DFT (r2SCAN) run on PaPt6In in P4/mmm finished: states at Fermi level with spin-orbit coupling = 0.05 per eV per atom
DFT (r2SCAN) run on N replacing Si at the interface between Si(001) and SiO2, dimer interface model, 2D concentration of 0.84×10¹⁴ atoms per cm² (remark: another sort of site lies lower; an idealized interface; this method failed its lab check) finished: segregation energy (from the interior of Si) = -1.28 eV, potential step from the dopant (rise of SiO2's bands against Si's) = -0.03 eV
DFT (r2SCAN) run on BaO8P2Si in No. 12 finished: Frohlich coupling (hole) = 6.4, Frohlich coupling (electron) = 2.8
r2SCAN with HSE06 band edges run on cubic spinel zinc thioindate, S self-interstitial (S_i), in the growth regime where the defect forms most readily (remark: further charges may be stable) finished: formation energy with Fermi level at valence band top (charge +4) = -0.38 eV, formation energy with Fermi level at valence band top (charge +3) = -0.17 eV, formation energy with Fermi level at valence band top (charge +2) = 0.20 eV, formation energy with Fermi level at valence band top (charge +1) = 1.07 eV, formation energy with Fermi level at valence band top (charge 0) = 1.90 eV, formation energy with Fermi level at valence band top (charge -1) = 4.86 eV